{"compound": "Ni13Pd2", "space_group": "P-1", "method": "r²SCAN", "volume of the conventional unit cell (Z = 1) [Å³]": 170.2}
{"compound": "PtNi3Al4", "space_group": "Cmmm", "method": "r²SCAN", "volume of the conventional unit cell [Å³]": 198.7, "number of atoms in the cell": 16, "volume per atom [Å³]": 12.42}
{"compound": "Zr2GeC MAX phase", "space_group": "P6_3/mmc", "method": "PET-OMat-S (machine-learned potential)", "volume of the conventional unit cell (Z = 2) [Å³]": 133.1}
{"compound": "Ge2Si", "space_group": "Pm", "method": "r²SCAN", "volume of the conventional unit cell (12 atoms) [Å³]": 261.4}
{"compound": "Rb2Li4Ac2BiSb3", "space_group": "Cm", "method": "GGA-PBEsol", "volume of the conventional unit cell [Å³]": 754.1, "number of atoms in the cell": 24}
{"compound": "GaAlAsSb", "space_group": "Pmc21", "method": "PET-OMAD-S (machine-learned potential)", "volume of the conventional unit cell (8 atoms) [Å³]": 205.7}
{"compound": "Pd8CoCuIn6", "space_group": "I4/mmm", "method": "SevenNet-l3i5 (machine-learned potential)", "volume of the conventional unit cell [Å³]": 545.8, "number of formula units Z": 2}
{"compound": "Ge4ZrNbTi2O16", "space_group": "I222", "method": "GGA-PBEsol", "volume of the conventional unit cell [Å³]": 557.6, "number of formula units Z": 2}
{"compound": "RbLaSSe", "space_group": "R3m", "method": "r²SCAN", "volume of the conventional unit cell (hexagonal axes) [Å³]": 390.6, "number of formula units Z": 3, "volume per atom [Å³]": 32.55}
{"compound": "Be2PbS3", "space_group": "P-3m1", "method": "r2SCAN+SOC", "volume of the conventional unit cell [Å³]": 98.46, "number of formula units Z": 1, "volume per atom [Å³]": 16.41}
{"compound": "Ti5SnS4", "space_group": "P-6m2", "method": "GGA-PBE", "volume of the conventional unit cell (Z = 1) [Å³]": 159.1}
{"compound": "MgNiO2", "space_group": "P4/mmm", "method": "HSE12s", "volume of the conventional unit cell (Z = 1) [Å³]": 36.42}
{"compound": "CuY", "space_group": "Pm-3m", "method": "GGA-PBE", "volume of the conventional unit cell [Å³]": 42.18, "number of atoms in the cell": 2}
{"compound": "CuCdF4", "space_group": "I4/mcm", "method": "r²SCAN", "volume of the conventional unit cell [Å³]": 292.1, "number of formula units Z": 4, "volume per atom [Å³]": 12.17}
{"compound": "Ga4CO4", "space_group": "Cmc2_1", "method": "r²SCAN", "volume of the conventional unit cell (36 atoms) [Å³]": 492.0}
{"compound": "ZrSnS4", "space_group": "P-3m1", "method": "PBE+D3(BJ)", "volume of the conventional unit cell (Z = 1) [Å³]": 132.7}